Simulation summary

| crystal | space group | theory | result |
|---|---|---|---|
| IrY4Te2S | No. 10 | r²SCAN+rVV10 | energy above hull 37 meV/atom; cohesive energy 5.72 eV/atom; states at Fermi level 0.57 per eV per atom; unenhanced Sommerfeld coefficient 10.72 mJ/(mol K²); density 6.66 g/cm³; formation energy with spin-orbit coupling -1.580 eV/atom |
| RhPt3Se8 | No. 166 | r²SCAN+rVV10 | energy above hull 39 meV/atom; cohesive energy 4.24 eV/atom; states at Fermi level 0.31 per eV per atom; unenhanced Sommerfeld coefficient 8.8 mJ/(mol K²); density 8.39 g/cm³; formation energy with spin-orbit coupling -0.421 eV/atom |
| In2Sr8Si | No. 71 | DFT (r2SCAN) | energy above hull 94 meV/atom; cohesive energy 2.45 eV/atom; states at Fermi level 0.26 per eV per atom; unenhanced Sommerfeld coefficient 6.6 mJ/(mol K²); density 3.73 g/cm³ |
| Ga6FeLa | No. 123 | DFT (r2SCAN) | energy above hull 16 meV/atom; cohesive energy 3.58 eV/atom; states at Fermi level 0.34 per eV per atom; unenhanced Sommerfeld coefficient 6.40 mJ/(mol K²); density 6.87 g/cm³ |
| Ga3CoLa8 | No. 186 | DFT (r2SCAN) | energy above hull 0.0 meV/atom; cohesive energy 4.12 eV/atom; states at Fermi level 0.39 per eV per atom; unenhanced Sommerfeld coefficient 11.2 mJ/(mol K²); density 6.61 g/cm³ |
| In4Au2YCa | No. 38 | DFT (r2SCAN) | energy above hull 21 meV/atom; cohesive energy 3.47 eV/atom; states at Fermi level 0.24 per eV per atom; unenhanced Sommerfeld coefficient 4.64 mJ/(mol K²); density 8.81 g/cm³; formation energy with spin-orbit coupling -0.655 eV/atom |
| La3NiRh2InSn2 | Amm2 | DFT (r2SCAN) | energy above hull 2 meV/atom; cohesive energy 4.83 eV/atom; states at Fermi level 0.70 per eV per atom; unenhanced Sommerfeld coefficient 14.94 mJ/(mol K²); density 8.40 g/cm³; formation energy with spin-orbit coupling -0.807 eV/atom |
| Zr2Ti4In3N3 | C2/c | DFT (r2SCAN) | energy above hull 17 meV/atom; cohesive energy 5.50 eV/atom; states at Fermi level 0.47 per eV per atom; unenhanced Sommerfeld coefficient 13.2 mJ/(mol K²); density 6.87 g/cm³ |
| Zn3CoY2 | No. 8 | DFT (r2SCAN) | energy above hull 89 meV/atom; cohesive energy 3.18 eV/atom; states at Fermi level 0.60 per eV per atom; unenhanced Sommerfeld coefficient 8.46 mJ/(mol K²); density 6.27 g/cm³ |
| Sn12Zn4Ba | No. 204 | DFT (r2SCAN) | energy above hull 135 meV/atom; cohesive energy 2.78 eV/atom; states at Fermi level 0.41 per eV per atom; unenhanced Sommerfeld coefficient 16.3 mJ/(mol K²); density 6.73 g/cm³; formation energy with spin-orbit coupling -0.009 eV/atom |
| Fe21W2P6 | No. 225 | DFT (r2SCAN) | energy above hull 83 meV/atom; cohesive energy 4.76 eV/atom; states at Fermi level 0.61 per eV per atom; unenhanced Sommerfeld coefficient 41.8 mJ/(mol K²); density 8.52 g/cm³; formation energy with spin-orbit coupling -0.133 eV/atom |
| Ca5Cu2 | C2/c | DFT (r2SCAN) | energy above hull 33 meV/atom; cohesive energy 2.64 eV/atom; states at Fermi level 0.82 per eV per atom; unenhanced Sommerfeld coefficient 13.51 mJ/(mol K²); density 2.49 g/cm³ |